Calculated properties

At the mBEEF level, MgCd<sub>2</sub>Be<sub>2</sub>Te<sub>5</sub> [I-4m2] (+1.12% shear strain between [001] and [110]) shows a computed direct band gap of 2.165 eV.
At the r²SCAN+rVV10 with HSE06 band edges level, the Se vacancy (V<sub>Se</sub>) in Mg<sub>2</sub>CdSeS<sub>2</sub> [Cmc2<sub>1</sub>] shows an E(2+/0) - E<sub>VBM</sub> of 1.63 eV and an E<sub>CBM</sub> - E(2+/0) of 1.81 eV.
At the r²SCAN level, MnAl<sub>2</sub>Si(21-30) [P6<sub>3</sub>/mmc] shows a surface energy per unit area of 1.47 J m-2.
According to r²SCAN, a Co<sub>3</sub>Cr/HfO<sub>2</sub> gate stack (remark: a learned potential made the glass; this method failed a lab check: effective work function on HfO₂) has a gate electrode EWF of 4.30 eV.
According to r²SCAN, Ga-1212 Sr<sub>2</sub>EuCu<sub>2</sub>GaO<sub>7</sub> has a shear modulus G of 62.2 GPa, a Young modulus of 160 GPa, a lateral contraction ratio ν of 0.29, a mass density of 6.21 g/cm^3, a B of 124 GPa and a Ranganathan–Ostoja-Starzewski anisotropy index of 0.15.
At the r²SCAN+rVV10 level, In<sub>2</sub>Se<sub>2</sub>S(101) [I4<sub>1</sub>md] (terminated by a half layer of In, with S beneath and, on the other side, terminated by a half layer of In, with 3 Se beneath) shows an avg. surface energy γ<sub>s</sub> of 0.51 J m-2 and a mean direction-averaged surface stress (tensile positive) of 0.3 N/m.
At the r²SCAN+SOC level, electrons in Y2MgSe4 [Fd-3m] shows a (S²σ/τ)_max at T = 600 K subject to abs(S) ≥ 100 μV/K of 6.8 ×10¹⁰ W/(m K² s) and a (S²σ/τ)_max at T = 900 K subject to abs(S) ≥ 100 μV/K of 15 ×10¹⁰ W/(m K² s).
At the r²SCAN+rVV10 level, LaS(100) [Fm-3m] on top of In<sub>4</sub>Se<sub>3</sub>(010) [Pnnm] (remark: this method failed a lab check: work of separation) shows a work of separation per unit area of 0.632 J m-2.
At the MS-PBEl level, Mg<sub>2</sub>AgAl [P6<sub>3</sub>/mmc] shows a volume per atom of 19.5 Å^3/atom.
At the r²SCAN+U level, Cr(PO<sub>4</sub>)F [P-1] shows a ΔE<sub>f</sub> of -2.35 eV per atom.
According to r²SCAN, Na2Zn(SO4)2·4H2O [P21/c] has an energy above the hull (EAH) of 0.0 meV atom⁻¹, a cohesive energy per atom of 3.94 eV per atom and a mass density of 2.55 g/cm^3.
At the r²SCAN level, HfMo<sub>2</sub>Mn<sub>9</sub> [Cm] shows a bulk elastic modulus of 90 GPa.